Simulation summary

## CoCrCl6 (R-3)
r2SCAN results
energy of formation: -1.03 eV per atom

## GaAl3P4 (P-43m), C_P defect
r2SCAN with HSE06 band edges results
transition level above valence band (0/-1): 0.12 eV
transition level below conduction band (0/-1): 2.19 eV

## Hf3CrSe8 (P-3m1)
PBEsol+DMFT results
largest lasting moment of a d shell in the paramagnet: 3.124 μB
largest instantaneous moment of a d shell: 3.368 μB

## Ta4SnGeC2 (P-6m2)
r2SCAN results
reflectance (450 nm): 47 %
reflectance (550 nm): 49 %
reflectance (633 nm): 53 %
reflectance (650 nm): 55 %